- LaSbTe (P4/nmm, No. 129): r2SCAN+rVV10 real part of the dielectric function at 633 nm 3.8, imaginary part of the dielectric constant at a wavelength of 633 nm 4.2
- MnCoRhZn (F-43m): r²SCAN real part of the dielectric function at 633 nm 1.4, imaginary part of the dielectric constant at a wavelength of 633 nm 28
- ZrTi2S (Pnma, No. 62): r²SCAN real part of the dielectric function at 633 nm 4.3, imaginary part of the dielectric constant at a wavelength of 633 nm 26
- Sr2CuAg3 (Fmmm, No. 69): r²SCAN real part of the dielectric function at 633 nm -7.3, imaginary part of the dielectric constant at a wavelength of 633 nm 13
- SrCaZnSi3 (Fmmm, No. 69): r²SCAN real part of the dielectric function at 633 nm 5.6, imaginary part of the dielectric constant at a wavelength of 633 nm 5.7
- ScHf3Te8 (R-3m, No. 166): r2SCAN+rVV10 real part of the dielectric function at 633 nm -0.53, imaginary part of the dielectric constant at a wavelength of 633 nm 13
- ZnGaBi (F-43m, No. 216): r²SCAN real part of the dielectric function at 633 nm -26, imaginary part of the dielectric constant at a wavelength of 633 nm 24
- Sc8Ru2Al (Imm2): r²SCAN real part of the dielectric function at 633 nm 4.6, imaginary part of the dielectric constant at a wavelength of 633 nm 22
- ZrTi2 (Cmcm): r²SCAN real part of the dielectric function at 633 nm -2.6, imaginary part of the dielectric constant at a wavelength of 633 nm 30
- Sc5Sb4Se (Immm): r²SCAN real part of the dielectric function at 633 nm 8.9, imaginary part of the dielectric constant at a wavelength of 633 nm 13
- LaNiCuIn5 (Imm2, No. 44): r²SCAN real part of the dielectric function at 633 nm -4.6, imaginary part of the dielectric constant at a wavelength of 633 nm 26
- Mg3Cu4P4 (Immm): r²SCAN real part of the dielectric function at 633 nm 15, imaginary part of the dielectric constant at a wavelength of 633 nm 7.0
- Mg8Pd2Si (C2/m, No. 12): r²SCAN real part of the dielectric function at 633 nm -13, imaginary part of the dielectric constant at a wavelength of 633 nm 24
- Hf2VIr3 (R-3m): r²SCAN real part of the dielectric function at 633 nm 5.4, imaginary part of the dielectric constant at a wavelength of 633 nm 31
- Zr6RhGe2 (P-62m, No. 189): r²SCAN real part of the dielectric function at 633 nm -0.53, imaginary part of the dielectric constant at a wavelength of 633 nm 19
- RuPt2Sn4 (R-3m): r²SCAN real part of the dielectric function at 633 nm 1.6, imaginary part of the dielectric constant at a wavelength of 633 nm 16